{"compound": "kawazulite (Bi2Te2Se)", "system": "scheme: MBD-FI, parts: layers", "method": "HSE06+TS (on r2SCAN+D4's structures)", "exfoliation energy in HSE06+TS [meV/Å²]": 16.0}